Calculations on SnGe₂S₆ (C2/c, No. 15) with r²SCAN+rVV10 yield a C11 of 50.1 GPa, a C12 of 19.4 GPa, a C13 of 15.3 GPa, a C22 of 31.6 GPa, a C23 of 20.8 GPa and a C33 of 42.2 GPa.
Calculations on Hf2CuZn3 (Pmm2) with r²SCAN yield a C44 of 84.9 GPa, a C55 of 69.8 GPa and a C66 of 70.2 GPa.
With r²SCAN+U and HSE06, we obtain for doubly ordered perovskite NaYNiWO₆ a C11 of 241 GPa, a C12 of 113 GPa, a C13 of 97.9 GPa, a C22 of 248 GPa, a C23 of 103 GPa and a C33 of 240 GPa.
Calculations on MoCo2Pt (I-4m2) with r²SCAN yield a C11 of 290 GPa, a C12 of 202 GPa, a C13 of 182 GPa, a C33 of 408 GPa, a C44 of 154 GPa and a C66 of 171 GPa.
Calculations on Pb2GeS4 (P21/c) with r²SCAN+rVV10 yield a C46 of 6.1 GPa.
Calculations on ZnGaPS (R3m) with r²SCAN yield a C11 of 155 GPa, a C12 of 50.5 GPa, a C13 of 40.9 GPa, a C33 of 164 GPa, a C44 of 40.2 GPa and a C14 of -14.2 GPa.
With r²SCAN, we obtain for Dy₂ReB₆ (Pbam, No. 55) a C11 of 483 GPa, a C12 of 67.8 GPa, a C13 of 109 GPa, a C22 of 478 GPa, a C23 of 106 GPa and a C33 of 420 GPa.
With r²SCAN, we obtain for CaNi₄Ge (Cmmm, No. 65) a C11 of 199 GPa, a C12 of 83.6 GPa, a C13 of 100 GPa, a C22 of 229 GPa, a C23 of 100 GPa and a C33 of 281 GPa.